DFT results

Q: What does DFT (r2SCAN) give for V3C in P6322?
A: The volume is 12 Å³ per atom.

Q: What does HSE06+D3 give for NaAgTlGaPo₄ in I-4?
A: The calculated band gap is 0.1 eV.

Task: estimate the r2SCAN+rVV10 result for BaLaAuTe₂S in Cmcm.
Answer: electrons per atom (filled shells, Ba 5p) 6.0, band centre from the valence band top (filled shells, Ba 5p) -13.21 eV, electrons per atom (filled shells, La 5d) 1.9, electrons per atom (filled shells, La 4f) 0.2, band centre from the valence band top (filled shells, La 4f) -1.41 eV and electrons per atom (filled shells, Au 5d) 9.7

Q: What does DFT (r2SCAN) give for ordered Hf₀.₇₅Zr₀.₂₅TiPd in I4mm?
A: The formation energy is -0.5 eV per atom.

Q: What does hybrid DFT (HSE06) give for Sr2YAgSe4 in P2/m?
A: The calculated least direct gap is 2.08 eV and the calculated band gap with spin-orbit coupling is 1.55 eV.

Task: estimate the r2SCAN+rVV10 result for K4CeY3Se8 in R-3m.
Answer: formation energy -2.0 eV per atom

Q: What does DFT (r2SCAN) give for Rb₃Ir₂H₉ in P6₃/mmc?
A: The mean Bader charge (Rb) is 0.83 e, the mean Bader charge (Ir) is 0.13 e and the mean Bader charge (H) is -0.31 e.

Q: What does r2SCAN+rVV10 give for P63mc MoN(10-10) on Im-3m Fe(100)?
A: The work of separation is 3.96 J/m² and the shortest distance across is 1.81 Å.